Computed values

Ti2O3 (space group Immm), (130) surface, on: cation
functional: r2SCAN+U
remark: with the H2O split
adsorption energy for H<sub>2</sub>O bound to a cationic metal or metalloid centre: -0.96 eV
adsorption energy difference (H<sub>2</sub>O minus NH<sub>3</sub>) at a metal or metalloid cation site: 0.09 eV

monoclinic C<sub>4</sub>O<sub>6</sub> (space group P2<sub>1</sub>/c, monoclinic), at p = 4 GPa
functional: rVV10
remark: without LO-TO splitting
maximum zone-center phonon frequency (no LO-TO splitting): 1846 cm-1

monoclinic CrPd<sub>4</sub>Au (space group C2/m, monoclinic)
functional: DFT (r2SCAN)
elastic constant C<sub>46</sub>: -27.0 GPa

Ta2Se3S (space group P-6m2), (0001) surface, ending in Se over Ta, Se, Se, Ta, Se and S
functional: r2SCAN+rVV10
work function φ: 5.50 eV

tetragonal Hg<sub>4</sub>SeTe<sub>3</sub> (space group I-42m, tetragonal)
functional: hybrid DFT (HSE06)
ΔE<sub>f</sub>: -0.28 eV/atom

rhombohedral H<sub>3</sub>OCl (space group R3m, rhombohedral)
functional: HSE06+BSE
binding energy E<sub>b</sub> of the lowest-energy direct exciton: 0.911 eV
lowest bright exciton energy: 5.942 eV
refractive index n at 589 nm with electron-hole interaction: 1.669

orthorhombic CaMg<sub>3</sub>Pd (space group Cmmm, orthorhombic)
functional: DFT (r2SCAN)
Fermi-level DOS projected onto Ca 3d orbitals (per eV per Ca atom): 0.67
Fermi-level DOS projected onto Pd 4d orbitals (per eV per Pd atom): 0.10

P63/mmc La(0001) on I-42d CuInTe2(103)
functional: r2SCAN+rVV10
remark: this method failed a lab check: work of separation
work of separation per unit area: 2.14 J m-2

tetragonal Na<sub>5</sub>Gd<sub>4</sub>Si<sub>4</sub>O<sub>16</sub>F (space group I-4, tetragonal), for T = 300 K
functional: DFT (r2SCAN)
frequency ω at which the normalized cumulative κ<sub>L</sub> reaches 50%: 53 cm-1
frequency ω at which the normalized cumulative κ<sub>L</sub> reaches 90%: 240 cm-1

hexagonal palladium silicide (space group P-62m, hexagonal), biaxially strained by +1% in the (10-10) plane
functional: DFT (r2SCAN)
c-axis length: 3.536 Å
density: 9.396 g/cm³
average nearest-neighbor distance ⟨d<sub>NN</sub>⟩: 2.454 Å
minimum distance from Si to its nearest neighbors: 2.399 Å
longest Si–X distance (X = first-shell neighbor): 2.718 Å
relative change in the (10-10) interplanar spacing: -1.375 %
experiment: unstrained Pd2Si (Fe2P type (C22), P-62m): c = 3.433 Å (Pd-rich limit); unstrained Pd2Si (Fe2P type, P-62m): density 9.589 g/cm³ (X-ray density)

titanium nitride
functional: DFT (r2SCAN)
bulk modulus K: 296 GPa
experiment: bulk modulus 318 GPa (rock-salt)

orthorhombic Mg<sub>2</sub>InPN<sub>4</sub> (space group Pmn2<sub>1</sub>, orthorhombic)
functional: perturbation theory (r2SCAN)
high-frequency dielectric constant used as input to AMSET: 4.7

orthorhombic Ba<sub>4</sub>AlGe<sub>3</sub> (space group Pmm2, orthorhombic)
functional: DFT (r2SCAN)
average volume per atom: 34.2 Å³/atom

triclinic CoTcO<sub>4</sub>Br (space group P-1, triclinic)
functional: r2SCAN+U+rVV10
electron effective mass along an axis tilted 6 degrees from [111]: 9.7 mₑ
electron effective mass along an axis tilted 13 degrees from [01−1]: 24 mₑ
effective mass of electrons at an angle of 19° to the crystallographic a axis: 49 mₑ

trigonal Rb<sub>2</sub>TbYO<sub>4</sub> (space group P-3m1, trigonal), self-trapped hole polaron
functional: DFT (r2SCAN)
polaron binding energy: 0.50 eV
height of the level above the top of the valence band: 1.42 eV
distortion energy E<sub>dist</sub>: 0.92 eV

W3Ru3Cd (space group Cm)
functional: DFT (r2SCAN)
remark: the magnetic order is undecided
maximum local magnetic moment: 0.33 μB
magnetisation μ<sub>0M</sub>: 0.01 T
Fermi-level spin polarization magnitude: 0.00 %
E(lowest non-FM order) − E(FM): 0.0 meV per magnetic atom

trigonal ZrSn<sub>2</sub>S<sub>2</sub>Se<sub>4</sub> (space group P3m1, trigonal), uniaxial strain ε = -1.2% along [0001]
functional: rVV10
min. optical phonon freq. at Γ (imag. as negative): 21.30 cm-1

rhombohedral Ca<sub>2</sub>Cu<sub>3</sub>Sb (space group R-3m, rhombohedral)
functional: MACE-MPA-0 (machine-learned potential)
remark: doubtful: it relaxed to a cell whose proportions differ from the given one's by over 8%
average volume per atom: 20.1 Å³/atom

TeSe (space group P212121)
functional: r2SCAN+rVV10
density-of-states mass of conduction electrons: 2.6 mₑ
effective DOS N<sub>c</sub> (T = 300 K): 1.1e+20 cm⁻³
CB1–CB2 separation: 0.00 eV
hole effective mass m<sub>p</sub>*: 1.1 mₑ
m<sub>dh</sub>*: 2.1 mₑ
N<sub>v</sub> at 300 K: 7.8e+19 cm⁻³

orthorhombic ZrAu<sub>4</sub> (space group Pnma, orthorhombic)
functional: DFT (r2SCAN)
ρλ along the worst axis: 26.3 ×10⁻¹⁶ Ω m²

tetragonal Nb<sub>3</sub>Cu (space group P4/nmm, tetragonal)
functional: DFT (r2SCAN)
modulus of rigidity: 39.6 GPa
elastic modulus: 110 GPa
ν: 0.39
density: 8.58 g/cm³
bulk modulus: 173 GPa
universal elastic anisotropy (A<sub>U</sub>): 1.2

orthorhombic GdThTe<sub>6</sub> (space group Amm2, orthorhombic)
functional: r2SCAN+rVV10
modulus of rigidity: 23 GPa
elastic modulus: 59 GPa

KSrVSe4 (space group P21/m)
functional: r2SCAN+rVV10 shifted to the HSE06 gap
refractive index at 45° from [001] at a wavelength of 589 nm: 2.86
refractive index n at 27° from [100] (λ = 589 nm): 3.17
refractive index along the b axis at 589 nm: 3.47

NaAuO (space group I4/mmm)
functional: DFT (r2SCAN)
E_above_hull: 3 meV atom⁻¹
cohesive energy (E<sub>coh</sub>): 3.38 eV/atom
density: 7.75 g/cm³
ΔH<sub>f</sub> (incl. SOC): -0.929 eV/atom